r2SCAN+U gives Ba4Nb3VO12 in Im-3m an ε2 at 3 eV excluding the intraband (Drude) term of 0.14 and an ε2 at 5 eV excluding the intraband (Drude) term of 4.5.

r²SCAN predicts that BaCu2Ga in R-3m, rhombohedral has an ε2 at 3 eV excluding the intraband (Drude) term of 4.1 and an ε2 at 5 eV excluding the intraband (Drude) term of 3.6.

r²SCAN predicts that Ca2Pt3CuSb4 in P-4m2, tetragonal has an ε2 at 0.5 eV excluding the intraband (Drude) term of 63, an ε2 at 0.75 eV excluding the intraband (Drude) term of 43, an ε2 at 1 eV excluding the intraband (Drude) term of 25, an ε2 at 1.25 eV excluding the intraband (Drude) term of 21, an ε2 at 1.5 eV excluding the intraband (Drude) term of 16 and an ε2 at 2 eV excluding the intraband (Drude) term of 7.6.

r²SCAN gives ZrRhZnIn in F-43m, cubic an ε2 at 3 eV excluding the intraband (Drude) term of 16 and an ε2 at 5 eV excluding the intraband (Drude) term of 10.